Computed values

Within PBE, Tl3AsSe4 (space group I-43m) is found to have a volume of the conventional unit cell of 511.5 Å³ and a number of atoms in the cell of 16.
MgZn₅GeO₈ (space group Immm, No. 71) was studied in rigid-ion Morse (force field), where its volume of the conventional unit cell (30 atoms) equals 293.3 Å³.
wurtz-stannite copper cadmium tin sulfide was studied in r²SCAN, where its volume of the conventional unit cell equals 339.2 Å³ and its number of formula units Z equals 2.
WIr8Tl (space group Cmmm) was studied in r²SCAN, where its volume of the conventional unit cell equals 650.0 Å³ and its number of atoms in the cell equals 40.
Within PBEsol, ZrTa₃Zn₂ (space group Fmm2, No. 42) is found to have a volume of the conventional unit cell of 405.1 Å³, a number of atoms in the cell of 24 and a volume per atom of 16.88 Å³.
Zr₂TaFe₅B₂ (space group P4/mbm, No. 127) was studied in r²SCAN, where its volume of the conventional unit cell equals 236.8 Å³, its number of atoms in the cell equals 20 and its volume per atom equals 11.84 Å³.
Pb3Cd3S2Se4 (space group P4mm) was studied in PET-MAD-S 1.6 (machine-learned potential), where its volume of the conventional unit cell equals 307.1 Å³, its number of formula units Z equals 1 and its volume per atom equals 25.59 Å³.
Li₂Nb₄O₁₁ (space group C2/c, No. 15) was studied in r²SCAN, where its volume of the conventional unit cell (68 atoms) equals 821.4 Å³.
Cs₃TeO₄H (space group P4̄3m, No. 215) was studied in HSE06, where its volume of the conventional unit cell (Z = 1) equals 248.4 Å³ and its volume per atom equals 27.60 Å³.
Within PBEsol, hexagonal sodium bismuthide (space group P6₃/mmc, No. 194) is found to have a volume of the conventional unit cell of 243.6 Å³, a number of formula units Z of 2 and a volume per atom of 30.45 Å³.
NaSnN (space group P63mc) was studied in PET-OMAD-S (machine-learned potential), where its volume of the conventional unit cell (6 atoms) equals 104.1 Å³ and its volume per atom equals 17.36 Å³.
Nb₄WAl (space group C2/m, No. 12) was studied in HSE06, where its volume of the conventional unit cell (12 atoms) equals 207.1 Å³.